AgBiSCl2 (space group Cmcm) / DFT-PBEsol / volume of the unit cell (Z = 4) 465.3 Å³
AuMnSb (space group I-4m2) / LAK / volume of the unit cell 139.0 Å³ / number of formula units Z 2
MgRhF6 (space group R-3) / SevenNet-0 (machine-learned potential) / volume of the unit cell (hexagonal axes) 322.0 Å³ / number of atoms in the cell 24
TiFe2Co5 (space group Pbam) / DFT-r2SCAN / volume of the unit cell 187.4 Å³ / number of atoms in the cell 16
zinc blende CdTe / PBEsol+D3 / volume of the unit cell 262.5 Å³ / number of formula units Z 4
CdZnS2 (space group P3m1) / DFT-PBEsol / volume of the unit cell 175.7 Å³ / number of formula units Z 2
Pd2ZrTe4 (space group Cmcm) / DFT-r2SCAN / volume of the unit cell 693.0 Å³ / number of formula units Z 4
Ba2RhZn3Sn4 (space group P-4m2) / DFT-r2SCAN / volume of the unit cell 251.2 Å³ / number of atoms in the cell 10
SrZnSi (space group P6_3/mmc) / DFT-PBEsol / volume of the unit cell (Z = 2) 138.6 Å³ / volume per atom 23.10 Å³
Ta2GaC (space group R3m) / OFR2 / volume of the unit cell (hexagonal axes) 168.4 Å³ / number of atoms in the cell 12
NaAu3HfTe4 (space group P-43m) / DFT-HSE06 / volume of the unit cell (Z = 1) 281.1 Å³
Sb2Al3PAs4 (space group Imm2) / DFT-r2SCAN / volume of the unit cell (20 atoms) 525.3 Å³
Mg2TlSbN4 (space group Pmn2_1) / DFT-HSE06 / volume of the unit cell (Z = 2) 227.9 Å³
Bi-II / DFT-r2SCAN / volume of the unit cell (4 atoms) 135.4 Å³
BaCu2GeS4 (space group I-42m) / DFT-HSE06 / volume of the unit cell (16 atoms) 347.2 Å³ / volume per atom 21.70 Å³
vacancy-ordered double perovskite Cs2ZrCl6 / r2SCAN+rVV10 / volume of the unit cell (Z = 4) 1099 Å³ / volume per atom 30.52 Å³
TlBe2WF8 (space group R-3) / r2SCAN+U / volume of the unit cell (hexagonal axes, Z = 3) 506.2 Å³
cubic BAs (space group F-43m) / DFT-PBEsol / volume of the unit cell (8 atoms) 108.4 Å³ / volume per atom 13.55 Å³
Ra7BaPt (space group I4mm) / DFT-r2SCAN / volume of the unit cell (18 atoms) 1182 Å³
MgTe (space group F-43m) / DFT (LDA) / volume of the unit cell (Z = 4) 264.5 Å³
Fe4IrAl8 (space group I4/mmm) / DFT-r2SCAN / volume of the unit cell 326.3 Å³ / number of formula units Z 2
Mg2HgZn2Te5 (space group I-4m2) / DFT-PBEsol / volume of the unit cell 627.1 Å³ / number of formula units Z 2
CaPd2I6 (space group C2/m) / r2SCAN+rVV10 / volume of the unit cell (Z = 2) 638.5 Å³ / volume per atom 35.47 Å³
Hf3Se2 (space group I4/mmm) / r2SCAN+D3(BJ) / volume of the unit cell 210.2 Å³ / number of formula units Z 2 / volume per atom 21.02 Å³
PdNi5Al6 (space group C2/m) / MACE-MPA-0 (machine-learned potential) / volume of the unit cell (24 atoms) 298.6 Å³
Cd2Zn3S5 (space group I-4m2) / MACE-MPA-0 (machine-learned potential) / volume of the unit cell (20 atoms) 449.1 Å³
Ta4Nb4MnFe (space group Cmmm) / r2SCAN+SOC / volume of the unit cell (20 atoms) 327.3 Å³ / volume per atom 16.36 Å³
Pb2InVO6 (space group P4/mmm) / DFT (LDA) / volume of the unit cell (Z = 1) 124.4 Å³
Zr5Pb3 (space group P6_3/mcm) / optB88-vdW / volume of the unit cell 379.0 Å³ / number of atoms in the cell 16
CuZnSTe (space group R3m) / DFT-r2SCAN / volume of the unit cell (hexagonal axes) 265.7 Å³ / number of atoms in the cell 12
C16H23NO8 (space group P1) / r2SCAN+rVV10 / volume of the unit cell (48 atoms) 404.6 Å³
Ba2Au2Pb (space group P4/mbm) / DFT-r2SCAN / volume of the unit cell (10 atoms) 320.5 Å³